crystal & symmetry & method & result \\
\hline
BaCaSi4 & P-3m1 & DFT-PBEsol & cell volume V (6 atoms) 135.5 Å³ \\
ZnInBi & F-43m & r2SCAN+rVV10 & cell volume V (12 atoms) 314.0 Å³ \\